Calculated properties

We ran PBEsol on a neutral Mg interstitial in MgCd5Te6 (P2) (24-atom cell) and found that its theoretical widest band gap in the vicinity of the Fermi level is 0.773 eV and its theoretical HOMO-LUMO gap is 0.000 eV.
When GaCu₄Sr₂Ge₃ (P4̄m2) is calculated with r²SCAN (remark: metallic, and in good metals electrons carry most of the heat), the Pugh's ratio B/G is 1.85, the longitudinal wave speed cL is 4.58 km s⁻¹, the transverse sound velocity is 2.57 km s⁻¹, the average elastic wave velocity vm is 2.86 km s⁻¹, the Debye temperature TD is 323 K and the minimum lattice thermal conductivity κ_min is 0.78 W/(m K).
When ZnBaO₂ (P4/nmm) is calculated with LDA, the theoretical energy band gap is 1.89 eV.
When BaCu2S4 (I41/a) is calculated with PBEsol (remark: doubtful: it relaxed to a cell whose proportions differ from the given one's by over 8%), the formation energy from the elements is -0.63 eV/atom.
When Ir-193 Mossbauer data on Ir₅RuV₂ (Pbam) is calculated with r²SCAN, the mean isomer shift δ with respect to metallic iridium is 0.85 mm/s.
When Cd₂HgTeSe₂ (Imm2) is calculated with r²SCAN, the magnetic moment is 0.00 μ_B/atom.
When Ge is calculated with HSE06, the theoretical smallest direct gap is 0.77 eV and the theoretical E_gap with SO coupling is 0.68 eV.
When FrBe2BO3F2 (R32) is calculated with rSCAN, the CBM effective mass is 0.45 mₑ.
We ran r2SCAN and r2SCAN+rVV10 on BaAl2Te4 (I422) and found that its εs is 9.8.
When InPtNiSc (F4̄3m) is calculated with r²SCAN (remark: metallic, and in good metals electrons carry most of the heat), the Pugh's ratio B/G is 3.19, the longitudinal wave speed cL is 4.43 km s⁻¹, the transverse sound velocity is 2.08 km s⁻¹, the average elastic wave velocity vm is 2.34 km s⁻¹, the Debye temperature TD is 275 K and the minimum lattice thermal conductivity κ_min is 0.74 W/(m K).
When ZrHf₂O (Cc) is calculated with Eliashberg theory (on r2SCAN's linear response, with PBEsol's spin-orbit correction), the Sommerfeld coefficient γ (r2SCAN, SOC-corrected where applicable) is 3.04 mJ/(mol K²), the anisotropic Eliashberg Tc (r2SCAN, with any spin-orbit correction) is 0.0 K, the EPC constant λ is 0.21, the superconducting critical temperature Tc from the isotropic Eliashberg equations is 0.0 K, the product λ⟨ω²⟩ of EPC constant and mean square phonon frequency in r2SCAN, with any SOC correction is 107 meV² and the r2SCAN logarithmically averaged phonon energy ħω_log, with the spin-orbit coupling correction if any is 16.4 meV.
When SnRhTm (P6̄2m) is calculated with r²SCAN (remark: metallic, and in good metals electrons carry most of the heat), the Pugh's ratio B/G is 2.54, the longitudinal wave speed cL is 4.17 km s⁻¹, the transverse sound velocity is 2.12 km s⁻¹, the average elastic wave velocity vm is 2.37 km s⁻¹, the Debye temperature TD is 259 K and the minimum lattice thermal conductivity κ_min is 0.63 W/(m K).
When SrAgAu2Ga (I-4m2) is calculated with r²SCAN, the total DOS at the Fermi energy calculated with SOC is 0.32 per eV per atom.
We ran r2SCAN+U on Ge₇V₃O₂₀ (Cmmm) and found that its formation energy from the elements is -2.08 eV/atom.
When substitutional Nb on the Si site in Si₅O₂₅P₆ (R3̄) (site 6c at 0 0 0.18) is calculated with DD-RSH-CAM, the (+1/0) level relative to the valence band maximum is 5.30 eV, the donor ionization energy (+1/0) is 5.62 eV, the acceptor ionization energy (0/-1) is 7.39 eV, the (0/-1) level's depth below the conduction band minimum is 3.52 eV, the (-1/-3) level relative to the valence band maximum is 8.67 eV and the (-1/-3) level's depth below the conduction band minimum is 2.24 eV.
When Al₂Fe₃Ge (P3̄m1) is calculated with r²SCAN, the maximum local moment m_max is 1.97 Bohr magnetons, the saturation magnetisation μ_0M_s is 0.00 T and the absolute DOS spin polarization at EF is 0.00 %.
We ran r2SCAN + spin-orbit coupling on wolframite-type VInO₄ and found that its intrinsic Seebeck coefficient at 900 K is 95 μV K⁻¹.
When YNbO₈Te₂ (Cmce) is calculated with r2SCAN shifted to the HSE06 gap, the direct optical absorption onset E_onset at 1 μm⁻¹ is 4.47 eV, the theoretical offset of the absorption onset above the band gap is 0.46 eV, the direct optical absorption onset E_onset at 10 μm⁻¹ is 4.91 eV, the optical absorption coefficient for vertical transitions at a wavelength of 589 nm is 0.00 per μm and the theoretical maximum power conversion efficiency of a 0.5 μm thick solar cell from direct absorption is 0.0 %.
When AlAu₃Pd₆ (P2₁/m) is calculated with r²SCAN, the electric field gradient Vzz at Al is 0.64 ×10²¹ V/m², the aluminum electric field gradient (EFG) asymmetry parameter is 0.61, the unsigned quadrupole coupling constant (QCC) of Al is 2.27 MHz and the highest Al NQR frequency is 0.642 MHz.
When Ca₉B₂C₄Cl₈ (Cmcm) is calculated with r²SCAN, the hole mass along the a-axis is 4.1 mₑ, the mh* along b is 11 mₑ and the hole eff. mass (c direction) is 15 mₑ.
When holes in CsHgBr3 (P3121) is calculated with HSE06 + spin-orbit coupling, the Seebeck coefficient S at T = 300 K and doping concentration 1e+18 cm⁻³ is 580 μV K⁻¹, the Seebeck coefficient S at T = 300 K and doping concentration 1e+19 cm⁻³ is 383 μV K⁻¹, the Seebeck coefficient S at T = 300 K and doping concentration 1e+20 cm⁻³ is 192 μV K⁻¹ and the Seebeck coefficient S at T = 300 K and doping concentration 1e+21 cm⁻³ is 31 μV K⁻¹.
When Cr2MnB2 (P4/mbm) is calculated with r²SCAN (remark: metallic, and in good metals electrons carry most of the heat), the Pugh's ratio B/G is 1.14, the longitudinal wave speed cL is 8.79 km s⁻¹, the transverse sound velocity is 5.59 km s⁻¹, the average elastic wave velocity vm is 6.15 km s⁻¹, the Debye temperature TD is 881 K and the minimum lattice thermal conductivity κ_min is 2.6 W/(m K).
We ran r2SCAN with HSE06 band edges on the ScSi/Si(111) interface, with Mo segregation (remark: this method failed its lab check) and found that its n-type barrier height is 0.41 eV and its p-type barrier height is 0.71 eV.
We ran r2SCAN+rVV10 on NiCs₆Si₂S₈ (P1̄) and found that its electron effective mass mn* (density of states) is 3.9 mₑ, its electron effective density of states (Nc) at 300 K is 2e+20 cm^-3, its spacing of the two lowest CBs is 1.39 eV, its mh* is 27 mₑ, its density of states effective mass of holes is 16 mₑ and its effective density of states in the valence band at 300 K is 1.6e+21 cm^-3.
We ran PBEsol on Pd₅Ni₄ (I4/mmm) and found that its spin-resolved plasma frequency (majority channel) is 4.7 eV, its majority-spin density of states at the Fermi level is 0.23 per eV per atom, its λ (majority spin) is 0.12, its λtr (majority spin) is 0.10, its ħω_p (minority spin) is 3.8 eV and its density of states at the Fermi energy in the minority spin channel is 1.62 per eV per atom.
We ran r2SCAN shifted to the HSE06 gap on Ba₃Si₂ (P4₃2₁2) and found that its theoretical offset of the absorption onset above the band gap is 0.05 eV, its direct optical absorption onset E_onset at 10 μm⁻¹ is 0.88 eV, its optical absorption coefficient for vertical transitions at a wavelength of 589 nm is 30 per μm and its theoretical maximum power conversion efficiency of a 0.5 μm thick solar cell from direct absorption is 22.8 %.
When Ra(OH)Cl·2H₂O (P4/nmm) is calculated with HSE06, the theoretical smallest direct gap is 6.34 eV, the theoretical E_gap with SO coupling is 6.33 eV and the theoretical smallest same-k valence-to-conduction gap with SOC is 6.33 eV.
When AlSiSe (R3̄m) is calculated with rev-vdW-DF2 (remark: without LO-TO splitting), the highest-frequency Γ mode without LO–TO splitting is 488 cm^-1.
When VNbTi₂Si₄ (Pmmm) (-4.5% biaxial strain in the (010) plane, other dimensions held) is calculated with HSE06, the theoretical energy band gap is 0.00 eV.
We ran HSE06 on Ba₃Se₂S (P3̄m1) and found that its theoretical smallest direct gap is 3.07 eV, its theoretical E_gap with SO coupling is 2.73 eV and its theoretical smallest same-k valence-to-conduction gap with SOC is 2.93 eV.
We ran r2SCAN+rVV10 on non-crystalline Ge–Se (9 at.% Ge and 91 at.% Se) (remark: a learned potential made the glass) and found that its density is 4.172 g/cm³, its modulus of elasticity is 11.6 GPa, its mean number of nearest neighbours is 2.18, its average distance between bonded atoms is 2.367 angstrom and its ΔEf is 0.0100 eV/atom.
When AgInSeS (Pm) is calculated with PBEsol, the V/N is 25.7 Å³ per atom.